r2SCAN with HSE06 band edges predicts that F vacancy in Cs2HfF6 in P-3m1 has a unpaired electrons (charge +1) of 0.00, a unpaired electrons (charge 0) of 1 and a unpaired electrons (charge -1) of 0.00.

r2SCAN with HSE06 band edges predicts that the iron interstitial in wurtzite GaN in #186 has a unpaired electrons (charge +3) of 5, a unpaired electrons (charge +2) of 4, a unpaired electrons (charge +1) of 3 and a unpaired electrons (charge 0) of 2.

r2SCAN with HSE06 band edges gives F vacancy in Zr(PO4)F in C2/c (remark: further charges may be stable) a unpaired electrons (charge +1) of 0.00, a unpaired electrons (charge 0) of 1 and a unpaired electrons (charge -1) of 0.00.

r2SCAN with HSE06 band edges predicts that substitutional nitrogen on the germanium site in Ca2Ge in #62 has a unpaired electrons (charge +1) of 0.00 and a unpaired electrons (charge 0) of 1.

r2SCAN with HSE06 band edges predicts that a niobium-site vacancy in NbTa3Li4O12 in #146 has a unpaired electrons (charge +2) of 1, a unpaired electrons (charge +1) of 0.00, a unpaired electrons (charge 0) of 1 and a unpaired electrons (charge -5) of 0.00.

r2SCAN+rVV10 with HSE06 band edges predicts that substitutional nitrogen on the tellurium site in BiTeI in #11 (remark: further charges may be stable) has a unpaired electrons (charge 0) of 1 and a unpaired electrons (charge -1) of 0.00.

r2SCAN with HSE06 band edges predicts that a silver-site vacancy in Ag2CaO4 in #88 has a unpaired electrons (charge +3) of 0.00, a unpaired electrons (charge +2) of 1, a unpaired electrons (charge +1) of 0.00, a unpaired electrons (charge 0) of 1 and a unpaired electrons (charge -1) of 0.00.

r2SCAN+rVV10 with HSE06 band edges gives N on Se's site in In2Se2S in I41md a unpaired electrons (charge +1) of 0.00, a unpaired electrons (charge 0) of 1 and a unpaired electrons (charge -1) of 0.00.